DFT results

crystal, space group, theory, cell volume V [Å³], number of formula units Z
Mn2LaSi2N, #65, MACE-MPA-0 (machine-learned potential), 171.8, 2